compound, symmetry, theory, electronic mean free path ℓ at T = 300 K calculated with r²SCAN [nm]
Y₂Ni₃In₅, Cmc2₁, "phonons alone in r²SCAN, at 300 K", 5.1
Pr2BC2, C2/m, "phonons alone in r²SCAN, at 300 K", 8.1